{"compound": "HfSn2SiO8", "space_group": "Immm", "method": "SevenNet-l3i5 (machine-learned potential)", "unit cell volume (24 atoms) [Å³]": 276.0}
{"compound": "C10H8N2", "space_group": "P21/c", "method": "rVV10", "unit cell volume [Å³]": 403.3, "number of formula units Z": 2}
{"compound": "TaNb", "space_group": "R-3m", "method": "LDA", "unit cell volume (hexagonal axes) [Å³]": 323.8, "number of formula units Z": 9}
{"compound": "LiTi4Si4", "space_group": "Immm", "method": "r2SCAN", "unit cell volume [Å³]": 276.7, "number of atoms in the cell": 18}
{"compound": "SrTaCu2As3", "space_group": "C2", "method": "r2SCAN+rVV10", "unit cell volume (28 atoms) [Å³]": 622.4}
{"compound": "V4InAlC2", "space_group": "P-6m2", "method": "r2SCAN+D3(BJ)-ATM", "unit cell volume [Å³]": 99.39, "number of formula units Z": 1, "volume per atom [Å³]": 12.42}
{"compound": "ordered Mg0.25Cd0.75S0.25Se0.75", "space_group": "R3m", "method": "PBEsol", "unit cell volume (hexagonal axes) [Å³]": 641.8, "number of atoms in the cell": 24}
{"compound": "ordered Cd0.25Zn0.75Te", "space_group": "P3m1", "method": "SevenNet-l3i5 (machine-learned potential)", "unit cell volume (8 atoms) [Å³]": 250.5, "volume per atom [Å³]": 31.31}
{"compound": "Na2FeO4", "space_group": "Fd-3m", "method": "r2SCAN+U", "unit cell volume [Å³]": 684.9, "number of formula units Z": 8, "volume per atom [Å³]": 12.23}
{"compound": "Ba3In2As4", "space_group": "C2/m", "method": "r2SCAN+rVV10", "unit cell volume [Å³]": 561.1, "number of formula units Z": 2}
{"compound": "TeSe", "space_group": "P1", "method": "r2SCAN", "remark": "doubtful: it relaxed to a cell whose proportions differ from the given one's by over 8%", "unit cell volume [Å³]": 192.6, "number of atoms in the cell": 6, "volume per atom [Å³]": 32.11}
{"compound": "Ta4FeCo", "space_group": "I422", "method": "HSE06", "unit cell volume [Å³]": 183.7, "number of formula units Z": 2}
{"compound": "MoNi4P", "space_group": "P21/m", "method": "r2SCAN", "unit cell volume [Å³]": 815.0, "number of atoms in the cell": 72}
{"compound": "Ru3CoRh2Al6", "space_group": "Cmmm", "method": "BLYP", "unit cell volume [Å³]": 333.6, "number of atoms in the cell": 24, "volume per atom [Å³]": 13.90}
{"compound": "SnB2O3F2", "space_group": "P31m", "method": "PBE", "unit cell volume [Å³]": 89.60, "number of formula units Z": 1}
{"compound": "rocksalt aluminum antimonide", "space_group": "Fm-3m", "method": "r2SCAN", "unit cell volume (8 atoms) [Å³]": 188.0}